r2SCAN+rVV10 run on Ba4PbTeSe4 (I4/m) (remark: doubtful) finished: orientationally averaged effective hole mass (harmonic average) = 0.274 mₑ
DFT-r2SCAN run on tetragonal Au2HfGa (I4/mmm, tetragonal) finished: distance between the nearest gold and gallium atoms = 2.89 Å, distance between the nearest gold and hafnium atoms = 2.89 Å
DFT-PBEsol run on cubic ScZrRhCu (F-43m, cubic), +1.5% equibiaxial strain in (001) finished: volume per atom = 16.9 Å³/atom
r2SCAN+rVV10 run on trigonal BaAg2Te2 (P-3m1, trigonal) finished: hole effective mass in the ab plane = 0.35 mₑ, hole effective mass along the c axis = 0.79 mₑ
r2SCAN+rVV10 run on Fm-3m CaSe(100) on Pmn21 Cu2CdSiSe4(010) finished: work of separation = 0.37 J/m^2, shortest film–substrate distance = 2.41 Å, dipole potential step across the interface = -0.57 eV
DFT-r2SCAN run on cubic AuAlSi (F-43m, cubic) finished: ρ = 7.89 g/cm3, cohesive energy Ec = 4.02 eV/atom, density of states at the Fermi energy = 0.20 per eV per atom
DFT-r2SCAN run on tetragonal La5Pt3Cu2Al15 (I4mm, tetragonal) finished: formation energy from the elements = -0.76 eV/atom
DFT-r2SCAN run on Ag2GaAlSe4 (I-4) finished: refractive index n⊥ for polarisation normal to c = 2.636, index of refraction for c-polarized light = 2.584